Calculated properties

We ran r2SCAN+rVV10 with HSE06 band edges on Ge_As in Ca4As3 (Pbam) (4f site at (0, 0.5, 0.12)) (remark: further charges may be stable) and found that its transition level above valence band (0/-1) is 0.14 eV and its transition level below conduction band (0/-1) is 0.98 eV.

We ran PBE0 on the B_Si–N_O complex in hafnon (hafnium silicate) (remark: B_Si–N_O(+1) has rearranged away from the named sites) and found that its transition level above valence band (+3/+1) is 2.09 eV and its transition level above valence band (+1/-1) is 2.98 eV.

We ran r2SCAN with HSE06 band edges on a substitutional Er impurity at the Te site in cubic SnTe<sub>3</sub>O<sub>8</sub> (Ia-3, cubic) (remark: further charges may be stable; 4f levels left out) and found that its transition level above valence band (+3/0) is 1.33 eV, its transition level below conduction band (+3/0) is 3.32 eV, its transition level above valence band (0/-1) is 1.46 eV and its transition level below conduction band (0/-1) is 3.19 eV.

We ran r2SCAN+rVV10 with HSE06 band edges on V_Se in CsTeSe3 (P21/c) (4e site (0.35, 0.01, 0.71)) (remark: further charges may be stable) and found that its transition level above valence band (0/-2) is 0.69 eV and its transition level below conduction band (0/-2) is 0.62 eV.

When Te_i in ordered Cd0.25Zn0.75Te (P-43m) is calculated with r2SCAN+rVV10 with HSE06 band edges, the transition level above valence band (+2/+1) is 0.27 eV, the transition level below conduction band (+2/+1) is 1.77 eV, the transition level above valence band (+1/0) is 0.41 eV and the transition level below conduction band (+1/0) is 1.63 eV.

We ran DD-RSH-CAM on a substitutional Er impurity at the In site in trigonal BaInGaF<sub>6</sub> (P3m1, trigonal) (remark: further charges may be stable; 4f levels left out) and found that its transition level above valence band (+2/0) is 3.58 eV and its transition level below conduction band (+2/0) is 2.77 eV.

When Nb_W in WIn6O12 (R-3) is calculated with DD-RSH-CAM, the transition level above valence band (+1/-1) is 1.95 eV and the transition level below conduction band (+1/-1) is 2.74 eV.

We ran HSE on C on O's site next to F on O's site in monoclinic ZrO2 (P21/c) and found that its transition level above valence band (+5/-1) is 2.76 eV and its transition level below conduction band (+5/-1) is 2.44 eV.

When N_Se in β-gallium(III) selenide (Cc) (at (0.16, 0.08, 0.38), Wyckoff 4a) is calculated with HSE (remark: further charges may be stable), the transition level above valence band (0/-1) is 0.09 eV and the transition level below conduction band (0/-1) is 2.02 eV.

When F on O's site next to Sn on Ga's site in beta-Ga2O3 (C2/m) is calculated with HSE, the transition level above valence band (+2/0) is 3.79 eV and the transition level below conduction band (+2/0) is 0.39 eV.

We ran HSE on Al_Zr in ordered Zr0.75Ti0.25O2 (I-42m) (4d site at (0, 0.5, 0.25)) and found that its transition level above valence band (+2/+1) is 1.02 eV, its transition level below conduction band (+2/+1) is 4.11 eV, its transition level above valence band (+1/-1) is 1.10 eV and its transition level below conduction band (+1/-1) is 4.03 eV.

When Sn_In in ordered In0.75Al0.25Sb (P-43m) is calculated with DD-RSH-CAM, the transition level above valence band (+1/0) is 0.92 eV and the transition level below conduction band (+1/0) is 0.00 eV.

When H_i in Na3BP2 (P21/c) is calculated with DD-RSH-CAM, the transition level above valence band (+1/-1) is 1.42 eV and the transition level below conduction band (+1/-1) is 1.85 eV.

We ran r²SCAN on Na_La in amorphous La0.4O0.6 (avg. over sites) (remark: the same calculation in HSE06 failed its lab check; a learned potential made the glass) and found that its transition level above valence band (0/-1) is 0.99 eV, its transition level above valence band (-1/-2) is 0.34 eV and its transition level above valence band (0/-2) is 0.66 eV.

When F_S in HfLiRbS3 (Cmcm) (Wyck. 4c, x/a = 0, y/b = 0.95, z/c = 0.25) is calculated with HSE (remark: further charges may be stable), the transition level above valence band (+1/0) is 2.50 eV and the transition level below conduction band (+1/0) is 0.02 eV.

When Ge on N's site in BeGeN2 (Pna21) (site 4a at 0.09 0.63 0.39) is calculated with r2SCAN with HSE06 band edges (remark: further charges may be stable), the transition level above valence band (0/-1) is 3.08 eV and the transition level below conduction band (0/-1) is 1.95 eV.